Computed values

Task: estimate the r2SCAN, harmonic result for Hf4BN3 in Pm-3m, #221.
Answer: ω_upper/ω_lower of the lowest phonon gap (r2SCAN, 1 if none) 1.96, zero-point energy EZP from r2SCAN phonons 62.1 meV/atom and DFT (r2SCAN) vibrational entropy at T = 298 K 173.6 J/(mol K)

Task: estimate the r2SCAN, harmonic result for Sc5Pt26Te10 in I4.
Answer: ω_upper/ω_lower of the lowest phonon gap (r2SCAN, 1 if none) 1.11, zero-point energy EZP from r2SCAN phonons 24.7 meV/atom and DFT (r2SCAN) vibrational entropy at T = 298 K 1603 J/(mol K)

Task: estimate the r2SCAN, harmonic result for NiGa5 in I4/mcm, #140 (element: Ga).
Answer: ω_upper/ω_lower of the lowest phonon gap (r2SCAN, 1 if none) 1.06, zero-point energy EZP from r2SCAN phonons 25.8 meV/atom, DFT (r2SCAN) vibrational entropy at T = 298 K 226.2 J/(mol K), Ga phonon band center from r2SCAN 132 cm⁻¹, r²SCAN average force constant of gallium 83 N/m and RMS displacement of Ga along one axis at 0 K (r2SCAN) 0.0472 Å

Task: estimate the r2SCAN, harmonic result for Ti2W2AlC3 in P63/mmc, #194.
Answer: ω_upper/ω_lower of the lowest phonon gap (r2SCAN, 1 if none) 1.29, zero-point energy EZP from r2SCAN phonons 72.0 meV/atom and DFT (r2SCAN) vibrational entropy at T = 298 K 144.8 J/(mol K)

Q: What does r2SCAN, harmonic give for NaAgZn4Sc2O8 in R-3m?
A: The ω_upper/ω_lower of the lowest phonon gap (r2SCAN, 1 if none) is 1, the zero-point energy EZP from r2SCAN phonons is 59.3 meV/atom and the DFT (r2SCAN) vibrational entropy at T = 298 K is 344 J/(mol K).

Q: What does r2SCAN, harmonic give for PrCu16Zn7AlGe7S32 in Cm?
A: The ω_upper/ω_lower of the lowest phonon gap (r2SCAN, 1 if none) is 1.11, the zero-point energy EZP from r2SCAN phonons is 39.1 meV/atom and the DFT (r2SCAN) vibrational entropy at T = 298 K is 1946 J/(mol K).

Task: estimate the r2SCAN, harmonic result for ScAlTiO5 in Pnma, #62.
Answer: ω_upper/ω_lower of the lowest phonon gap (r2SCAN, 1 if none) 1, zero-point energy EZP from r2SCAN phonons 77.6 meV/atom and DFT (r2SCAN) vibrational entropy at T = 298 K 118.4 J/(mol K)

Task: estimate the r2SCAN, harmonic result for CuSbSe in Pnma, #62.
Answer: ω_upper/ω_lower of the lowest phonon gap (r2SCAN, 1 if none) 1.11, zero-point energy EZP from r2SCAN phonons 24.1 meV/atom and DFT (r2SCAN) vibrational entropy at T = 298 K 121.8 J/(mol K)

Task: estimate the r2SCAN+rVV10, harmonic result for AgCuIn2Te4 in I-42m, #121 (element: Cu).
Answer: ω_upper/ω_lower of the lowest phonon gap (r2SCAN, 1 if none) 1.06, zero-point energy EZP from r2SCAN phonons 20.5 meV/atom, DFT (r2SCAN) vibrational entropy at T = 298 K 361.6 J/(mol K), Cu phonon band center from r2SCAN 125 cm⁻¹, r²SCAN average force constant of copper 68 N/m and RMS displacement of Cu along one axis at 0 K (r2SCAN) 0.0539 Å

Q: What does r2SCAN+rVV10, harmonic give for AgHg2GaTe4 in I-42m, #121?
A: The ω_upper/ω_lower of the lowest phonon gap (r2SCAN, 1 if none) is 1.15, the zero-point energy EZP from r2SCAN phonons is 18.6 meV/atom and the DFT (r2SCAN) vibrational entropy at T = 298 K is 395.2 J/(mol K).

Q: What does r2SCAN+rVV10, harmonic give for Zr3Te2 in I4/mmm, #139?
A: The ω_upper/ω_lower of the lowest phonon gap (r2SCAN, 1 if none) is 1, the zero-point energy EZP from r2SCAN phonons is 26.6 meV/atom and the DFT (r2SCAN) vibrational entropy at T = 298 K is 183.5 J/(mol K).

Q: What does r2SCAN, harmonic give for AgThNTe in P4/nmm, #129?
A: The ω_upper/ω_lower of the lowest phonon gap (r2SCAN, 1 if none) is 1.72, the zero-point energy EZP from r2SCAN phonons is 34.2 meV/atom and the DFT (r2SCAN) vibrational entropy at T = 298 K is 150.8 J/(mol K).

Task: estimate the r2SCAN, harmonic result for Mn3Pd9Ga3Al in P4/mmm.
Answer: ω_upper/ω_lower of the lowest phonon gap (r2SCAN, 1 if none) 1.09, zero-point energy EZP from r2SCAN phonons 28.1 meV/atom and DFT (r2SCAN) vibrational entropy at T = 298 K 571 J/(mol K)

Task: estimate the r2SCAN, harmonic result for ErIrBe4 in F-43m, #216 (element: Ir).
Answer: ω_upper/ω_lower of the lowest phonon gap (r2SCAN, 1 if none) 1.85, zero-point energy EZP from r2SCAN phonons 65.5 meV/atom, DFT (r2SCAN) vibrational entropy at T = 298 K 121.2 J/(mol K), Ir phonon band center from r2SCAN 106 cm⁻¹, r²SCAN average force constant of iridium 148 N/m and RMS displacement of Ir along one axis at 0 K (r2SCAN) 0.0312 Å

Q: What does r2SCAN+rVV10, harmonic give for HgCd3S4 in P-43m, #215?
A: The ω_upper/ω_lower of the lowest phonon gap (r2SCAN, 1 if none) is 1.59, the zero-point energy EZP from r2SCAN phonons is 31.4 meV/atom and the DFT (r2SCAN) vibrational entropy at T = 298 K is 307.2 J/(mol K).

Measurements on HfO2 (phase not stated) find a standard entropy of 59.3 J/(mol K) (298 K).
Task: estimate the r2SCAN, harmonic result for rutile HfO2.
Answer: ω_upper/ω_lower of the lowest phonon gap (r2SCAN, 1 if none) 1.04, zero-point energy EZP from r2SCAN phonons 65.0 meV/atom and DFT (r2SCAN) vibrational entropy at T = 298 K 61.2 J/(mol K)

Task: estimate the r2SCAN, harmonic result for Pb2Be4O7 in P63mc.
Answer: ω_upper/ω_lower of the lowest phonon gap (r2SCAN, 1 if none) 1.05, zero-point energy EZP from r2SCAN phonons 86.2 meV/atom and DFT (r2SCAN) vibrational entropy at T = 298 K 207 J/(mol K)

Q: What does r2SCAN, harmonic give for Sc3TaN4 in Cmmm?
A: The ω_upper/ω_lower of the lowest phonon gap (r2SCAN, 1 if none) is 1.05, the zero-point energy EZP from r2SCAN phonons is 70.4 meV/atom and the DFT (r2SCAN) vibrational entropy at T = 298 K is 129.6 J/(mol K).

Task: estimate the r2SCAN+rVV10, harmonic result for MgB in R-3m, #166.
Answer: ω_upper/ω_lower of the lowest phonon gap (r2SCAN, 1 if none) 1.09, zero-point energy EZP from r2SCAN phonons 78.5 meV/atom and DFT (r2SCAN) vibrational entropy at T = 298 K 29.8 J/(mol K)

Q: What does r2SCAN, harmonic give for NaCl-type SnAs?
A: The ω_upper/ω_lower of the lowest phonon gap (r2SCAN, 1 if none) is 1, the zero-point energy EZP from r2SCAN phonons is 20.3 meV/atom and the DFT (r2SCAN) vibrational entropy at T = 298 K is 84.8 J/(mol K).

Q: What does r2SCAN, harmonic give for Ni2Be in I4/mmm?
A: The ω_upper/ω_lower of the lowest phonon gap (r2SCAN, 1 if none) is 1.73, the zero-point energy EZP from r2SCAN phonons is 56.5 meV/atom, the DFT (r2SCAN) vibrational entropy at T = 298 K is 63.0 J/(mol K) and the r2SCAN harmonic volumetric specific heat at 298 K is 3.68 MJ/(m³·K).

Task: estimate the r2SCAN, harmonic result for Ti3NbN4 in Pm-3m, #221 (at: R).
Answer: ω_upper/ω_lower of the lowest phonon gap (r2SCAN, 1 if none) 1.76, zero-point energy EZP from r2SCAN phonons 67.5 meV/atom, DFT (r2SCAN) vibrational entropy at T = 298 K 143.2 J/(mol K) and r²SCAN minimum R-point phonon frequency (negative values denote imaginary frequencies) 148 cm⁻¹

Q: What does r2SCAN, harmonic give for hexagonal Pd2Ge in P-62m?
A: The ω_upper/ω_lower of the lowest phonon gap (r2SCAN, 1 if none) is 1.1, the zero-point energy EZP from r2SCAN phonons is 25.9 meV/atom and the DFT (r2SCAN) vibrational entropy at T = 298 K is 114.9 J/(mol K).

Q: What does r2SCAN+rVV10, harmonic give for TlGaSe2 in I4/mcm?
A: The ω_upper/ω_lower of the lowest phonon gap (r2SCAN, 1 if none) is 1.08, the zero-point energy EZP from r2SCAN phonons is 22.5 meV/atom and the DFT (r2SCAN) vibrational entropy at T = 298 K is 182.0 J/(mol K).

Task: estimate the r2SCAN+rVV10, harmonic result for B6Sb in R-3m, #166.
Answer: ω_upper/ω_lower of the lowest phonon gap (r2SCAN, 1 if none) 1.03, zero-point energy EZP from r2SCAN phonons 113.3 meV/atom and DFT (r2SCAN) vibrational entropy at T = 298 K 66.5 J/(mol K)

Task: estimate the r2SCAN, harmonic result for Sc3Ni2Os4 in I41/amd, #141.
Answer: ω_upper/ω_lower of the lowest phonon gap (r2SCAN, 1 if none) 1.02, zero-point energy EZP from r2SCAN phonons 31.0 meV/atom and DFT (r2SCAN) vibrational entropy at T = 298 K 297.9 J/(mol K)

Q: What does r2SCAN, harmonic give for C49 ZrSi2?
A: The ω_upper/ω_lower of the lowest phonon gap (r2SCAN, 1 if none) is 1, the zero-point energy EZP from r2SCAN phonons is 47.9 meV/atom and the DFT (r2SCAN) vibrational entropy at T = 298 K is 68.1 J/(mol K).

Q: What does r2SCAN, harmonic give for FeCoB2 in Pmc21, #26?
A: The ω_upper/ω_lower of the lowest phonon gap (r2SCAN, 1 if none) is 1.37, the zero-point energy EZP from r2SCAN phonons is 76.6 meV/atom, the DFT (r2SCAN) vibrational entropy at T = 298 K is 60.8 J/(mol K) and the r2SCAN harmonic volumetric specific heat at 298 K is 3.8 MJ/(m³·K).

Task: estimate the r2SCAN, harmonic result for NaCaCu2H6 in Fm-3m.
Answer: ω_upper/ω_lower of the lowest phonon gap (r2SCAN, 1 if none) 2.17, zero-point energy EZP from r2SCAN phonons 112.9 meV/atom and DFT (r2SCAN) vibrational entropy at T = 298 K 144 J/(mol K)

Task: estimate the r2SCAN, harmonic result for SrPdC4 in P6/mmm, #191.
Answer: ω_upper/ω_lower of the lowest phonon gap (r2SCAN, 1 if none) 1, zero-point energy EZP from r2SCAN phonons 117.3 meV/atom and DFT (r2SCAN) vibrational entropy at T = 298 K 127.2 J/(mol K)

Task: estimate the r2SCAN, harmonic result for ZnGaGeN3 in P21, #4.
Answer: ω_upper/ω_lower of the lowest phonon gap (r2SCAN, 1 if none) 1.37, zero-point energy EZP from r2SCAN phonons 77.6 meV/atom and DFT (r2SCAN) vibrational entropy at T = 298 K 99.6 J/(mol K)

Q: What does r2SCAN+rVV10, harmonic give for Ag7CuI8 in F-43m, #216 (element: Ag)?
A: The ω_upper/ω_lower of the lowest phonon gap (r2SCAN, 1 if none) is 1.08, the zero-point energy EZP from r2SCAN phonons is 14.8 meV/atom, the DFT (r2SCAN) vibrational entropy at T = 298 K is 883 J/(mol K), the Ag phonon band center from r2SCAN is 69 cm⁻¹, the r²SCAN average force constant of silver is 41 N/m and the RMS displacement of Ag along one axis at 0 K (r2SCAN) is 0.0647 Å.